formula; space group; method; remark; result; experiment
TcI4; P2/c; r²SCAN+rVV10; -; "energy above the ground-state hull 0.0 meV per atom; energy of cohesion 2.71 eV per atom; crystallographic density D_x 5.55 g/cc; formation energy per atom including spin-orbit coupling -0.208 eV per atom"; -
Y(SH)2I; P2_1/m; r²SCAN+rVV10; -; "energy above the ground-state hull 0.0 meV per atom; energy of cohesion 3.91 eV per atom; crystallographic density D_x 3.79 g/cc; formation energy per atom including spin-orbit coupling -1.136 eV per atom"; -
rubidium manganese indium chloride Rb2Mn2InCl7; I4/mmm; r²SCAN+U+rVV10; -; "energy above the ground-state hull 23 meV per atom; crystallographic density D_x 3.29 g/cc"; -
Cs2Zn3SiP4; C222; r²SCAN; -; "energy above the ground-state hull 0.0 meV per atom; energy of cohesion 2.89 eV per atom; crystallographic density D_x 4.27 g/cc"; -
SrAg2GeS4; Pmn2_1; r²SCAN+rVV10; -; "energy above the ground-state hull 52 meV per atom; energy of cohesion 3.92 eV per atom; crystallographic density D_x 4.46 g/cc"; SrAg2GeS4 (tetragonal, I-42m): density 4.688 g/cm³ (calculated from X-ray cell)
K2AuAsS4; P2_1/m; r²SCAN+rVV10; -; "energy above the ground-state hull 0.0 meV per atom; energy of cohesion 3.38 eV per atom; crystallographic density D_x 3.79 g/cc; formation energy per atom including spin-orbit coupling -0.749 eV per atom"; -
InCl4; C2/m; r²SCAN+rVV10; -; "energy above the ground-state hull 36 meV per atom; energy of cohesion 2.75 eV per atom; crystallographic density D_x 2.76 g/cc"; -
C17H21BrO; P2_1; r²SCAN+rVV10; -; "energy above the ground-state hull 135 meV per atom; energy of cohesion 4.72 eV per atom; crystallographic density D_x 1.49 g/cc"; -
silver americium fluoride Ag3AmF8; C2/m; r²SCAN; -; "energy above the ground-state hull 0.0 meV per atom; energy of cohesion 3.71 eV per atom; crystallographic density D_x 6.80 g/cc; formation energy per atom including spin-orbit coupling -2.235 eV per atom"; -
PuTeCl; P2_1/m; r²SCAN+rVV10; -; "energy above the ground-state hull 49 meV per atom; energy of cohesion 4.36 eV per atom; crystallographic density D_x 6.97 g/cc; formation energy per atom including spin-orbit coupling -1.816 eV per atom"; -
strontium erbium rhodium oxide Sr3ErRhO6; R-3c; r²SCAN; 4f levels left out; "energy above the ground-state hull 0.0 meV per atom; crystallographic density D_x 6.74 g/cc"; -
CuCm4O7; C2/m; r²SCAN; -; "energy above the ground-state hull 11 meV per atom; energy of cohesion 6.28 eV per atom; crystallographic density D_x 11.47 g/cc; net magnetic moment 0.00 μB per formula unit; formation energy per atom including spin-orbit coupling -3.020 eV per atom"; -
orthorhombic SiP2; Pbam; r²SCAN+rVV10; -; "energy above the ground-state hull 23 meV per atom; energy of cohesion 4.12 eV per atom; crystallographic density D_x 2.41 g/cc"; -
Rb3LaP2S8; P2_1; r²SCAN+rVV10; -; "energy above the ground-state hull 0.0 meV per atom; energy of cohesion 4.05 eV per atom; crystallographic density D_x 3.13 g/cc"; -
sodium lithium molybdenum oxide NaLiMoO4; Cmcm; r²SCAN; -; "energy above the ground-state hull 33 meV per atom; energy of cohesion 5.05 eV per atom; crystallographic density D_x 3.37 g/cc"; -
rock-salt lead telluride; -; r²SCAN+rVV10; -; "energy above the ground-state hull 0.0 meV per atom; energy of cohesion 3.29 eV per atom; crystallographic density D_x 8.13 g/cc; formation energy per atom including spin-orbit coupling -0.394 eV per atom"; cohesive energy 465 kJ/mol (heats of formation), density 8.16 g/cm³ (300 K), formation enthalpy -16.4 kcal/mol (298 K)
HgH4TeO6; Pna2_1; r²SCAN+rVV10; -; "energy above the ground-state hull 0.0 meV per atom; energy of cohesion 3.46 eV per atom; crystallographic density D_x 5.61 g/cc; formation energy per atom including spin-orbit coupling -0.980 eV per atom"; -
strontium manganese rhodium oxide SrMnRhO6; P312; r²SCAN; -; "energy above the ground-state hull 80 meV per atom; energy of cohesion 4.76 eV per atom; crystallographic density D_x 4.80 g/cc"; -
EuTiO3Br; C2/m; r²SCAN; -; "energy above the ground-state hull 1 meV per atom; energy of cohesion 5.80 eV per atom; crystallographic density D_x 5.57 g/cc"; -
cesium gold selenide CsAuSe; Cmcm; r²SCAN+rVV10; -; "energy above the ground-state hull 0.0 meV per atom; energy of cohesion 3.29 eV per atom; crystallographic density D_x 6.49 g/cc; formation energy per atom including spin-orbit coupling -0.842 eV per atom"; -
rubidium lanthanum copper sulfide RbLa2CuS4; Cmcm; r²SCAN+rVV10; -; "energy above the ground-state hull 0.0 meV per atom; energy of cohesion 5.17 eV per atom; crystallographic density D_x 4.42 g/cc"; -
HgGa2Se2S2; C2; r²SCAN+rVV10; -; "energy above the ground-state hull 3 meV per atom; energy of cohesion 3.26 eV per atom; crystallographic density D_x 5.57 g/cc; formation energy per atom including spin-orbit coupling -0.638 eV per atom"; -
AgMnP2O7; P21/c; r²SCAN+U; -; "energy above the ground-state hull 0.0 meV per atom; crystallographic density D_x 4.26 g/cc"; -
sodium strontium bismuth bromide NaSrBiBr6; P-31c; r²SCAN+rVV10; -; "energy above the ground-state hull 31 meV per atom; energy of cohesion 3.16 eV per atom; crystallographic density D_x 4.33 g/cc; formation energy per atom including spin-orbit coupling -1.499 eV per atom"; -
NaLi2YBi2 intermetallic; P-3m1; r²SCAN; -; "energy above the ground-state hull 0.0 meV per atom; energy of cohesion 2.93 eV per atom; crystallographic density D_x 6.22 g/cc; formation energy per atom including spin-orbit coupling -0.756 eV per atom"; -
FrHgCmSe3; Cmcm; r²SCAN+rVV10; -; "energy above the ground-state hull 0.0 meV per atom; crystallographic density D_x 7.76 g/cc; net magnetic moment 0.00 μB per formula unit; formation energy per atom including spin-orbit coupling -1.382 eV per atom"; -
C12H19NO7; P2_1; r²SCAN+rVV10; -; "energy above the ground-state hull 210 meV per atom; energy of cohesion 4.56 eV per atom; crystallographic density D_x 1.52 g/cc"; -
Ba7SiO4(BO3)3Br; P63mc; r²SCAN; -; "energy above the ground-state hull 4 meV per atom; energy of cohesion 6.10 eV per atom; crystallographic density D_x 5.30 g/cc"; -
Cs2NaGdCl6; Fm-3m; r²SCAN+rVV10; -; "energy above the ground-state hull 0.0 meV per atom; energy of cohesion 4.00 eV per atom; crystallographic density D_x 3.58 g/cc"; density 3.52 g/cm³
C7H9Br4NTi; Aea2; r²SCAN+rVV10; -; "energy above the ground-state hull 111 meV per atom; energy of cohesion 4.51 eV per atom; crystallographic density D_x 2.53 g/cc"; -
bismuth ruthenium oxide BiRuO4; C2/c; r²SCAN; -; "energy above the ground-state hull 0.0 meV per atom; energy of cohesion 4.52 eV per atom; crystallographic density D_x 8.35 g/cc; formation energy per atom including spin-orbit coupling -1.125 eV per atom"; -
lead osmium chloride PbOsCl6; C2/c; r²SCAN+rVV10; -; "energy above the ground-state hull 0.0 meV per atom; energy of cohesion 3.42 eV per atom; crystallographic density D_x 5.13 g/cc; formation energy per atom including spin-orbit coupling -0.945 eV per atom"; -